Al4AsP3 (#160) by PET-OMat-S+D3(BJ) (machine-learned potential) -> cell volume V (hexagonal axes) 500.4 Å³, number of formula units Z 3
C11H12OS2 (P-1) by r2SCAN+rVV10 -> cell volume V 498.2 Å³, number of atoms in the cell 52
ordered PbZr0.5Ti0.5O3 (#160) by MACE-MPA-0 (machine-learned potential) -> volume of the conventional unit cell (hexagonal axes, 30 atoms) 421.7 Å³, volume per atom 14.06 Å³
Al2Y (#227) by revPBE+D3 -> conventional cell volume 464.6 Å³, number of atoms in the cell 24
O4SiTi (#186) by r2SCAN+rVV10 -> unit-cell volume 244.7 Å³, number of atoms in the cell 12, volume per atom 20.39 Å³
CrNZr2 (#166) by GGA-PBEsol -> cell volume (hexagonal axes) 179.4 Å³, number of atoms in the cell 12, volume per atom 14.95 Å³
Zr2AuCu (P4/mmm) by r²SCAN -> conventional cell volume (4 atoms) 74.35 Å³, volume per atom 18.59 Å³
Ca3Mn2O5 (#71) by GGA-PBEsol -> volume of the conventional unit cell 240.0 Å³, number of formula units Z 2